Calculations on Na₄LiTlSe₄ in I222 with DFT-HSE06 yield an E_form of -1.0 eV/atom.

Calculations on Hg₆(PF₆)Te₄F₃ in R3 (NSP calculation) with DFT-r2SCAN yield an E_form of -1.5 eV/atom.

Calculations on NaMn₃O₆ in P1 with DFT-r2SCAN yield an E_form of -2.0 eV/atom.

With DFT-r2SCAN, we obtain for Ba₂YCu₃O₈ in P4/mmm an E_form of -1.9 eV/atom.

Calculations on LiGdS2 in R-3m with DFT-r2SCAN yield an E_form of -2.1 eV/atom.

Calculations on TiSnO₄ in Cmm2 with DFT-r2SCAN yield an E_form of -2.6 eV/atom.

Calculations on TlGeSbTe₃ in P3m1 with r²SCAN+rVV10 yield an E_form of -0.2 eV/atom.

Calculations on SrCd₂Sb₂ in P3̄m1 with PET-MAD-S 1.6 (machine-learned potential) yield an E_form of -0.7 eV/atom.